Calculated properties

Crystal; Space group; Method; Result
NaCaTaO4; Cmcm; r²SCAN; "size of the Ca NMR quadrupolar coupling C_Q 2.02 MHz; position of the highest-frequency peak in the calcium NQR spectrum 0.395 MHz; V_zz(Ta) -6.69 ×10²¹ V/m²; Ta-site field-gradient asymmetry parameter 0.88; size of the Ta NMR quadrupolar coupling C_Q 513 MHz; position of the highest-frequency peak in the tantalum NQR spectrum 101 MHz"
Ca₃AgAl₃Ge₂; No. 189; r²SCAN; "size of the Ge NMR quadrupolar coupling C_Q 60.4 MHz; position of the highest-frequency peak in the germanium NQR spectrum 10.1 MHz"
C₁₁H₈BrNO₃; No. 2; r2SCAN+rVV10; "size of the Br NMR quadrupolar coupling C_Q 548 MHz; position of the highest-frequency peak in the bromine NQR spectrum 274 MHz"
Ba₂Au₄AlSi₃; No. 115; r²SCAN; "size of the Al NMR quadrupolar coupling C_Q 6.35 MHz; position of the highest-frequency peak in the aluminum NQR spectrum 1.91 MHz"